{"compound": "Pr2(CO3)3", "space_group": "I213", "method": "DFT (r2SCAN)", "mean atoms-in-molecules (AIM) basin volume for Pr [Å³]": 17.1, "mean atoms-in-molecules (AIM) basin volume for C [Å³]": 3.3, "mean atoms-in-molecules (AIM) basin volume for O [Å³]": 15.9}
{"compound": "Mg3Ga2Se6", "space_group": "R3", "method": "DFT (r2SCAN)", "ρ [g/cm^3]": 3.90, "energy relative to competing phases [meV atom⁻¹]": 44, "crystal binding energy relative to isolated atoms [eV/atom]": 3.45}
{"compound": "BaFeS2O8", "space_group": "P-3m1", "system": "-1.5% uniaxial strain along [0001]", "method": "PBEsol+DMFT", "calculated electronic band gap [eV]": 4.42}
{"compound": "orthorhombic AlGaZnO₄", "space_group": "Imma, #74", "method": "DFT (r2SCAN)", "volume [Å³ per atom]": 9.9}